The (10-14) surface plane of ordered Hf0.5Ti0.5N (R-3m, no. 166) was studied in r²SCAN, where its r2SCAN E_ads(CO, molecular) equals -0.97 eV.